Compound  Space group  Functional  Result
monoclinic F₄InTb  No. 8  DFT (r2SCAN)  unit cell volume (Z = 2) 208.3 Å³
monoclinic Ag₆Cu  No. 12  EAM (force field)  conventional cell volume 229.1 Å³; number of atoms in the cell 14